First-principles data

triclinic Tl2NpTe2O8 [P-1]
functional: r2SCAN+U
energy above hull (E_hull): 14 meV per atom
mass density: 7.04 g cm⁻³

orthorhombic BaSrMgAsP [Cmc21]
functional: r2SCAN+rVV10
energy above hull (E_hull): 0.0 meV per atom
cohesive energy E_c: 3.79 eV atom⁻¹
mass density: 4.03 g cm⁻³

orthorhombic PbZn4SiTeO10 [Pnma]
functional: r2SCAN meta-GGA
energy above hull (E_hull): 0.0 meV per atom
cohesive energy E_c: 4.36 eV atom⁻¹
mass density: 6.17 g cm⁻³
formation energy E_f calculated with spin–orbit coupling (SOC): -1.744 eV atom⁻¹

CoAl2Br8 [C2/m]
functional: r2SCAN+U+rVV10
energy above hull (E_hull): 8 meV per atom
mass density: 3.80 g cm⁻³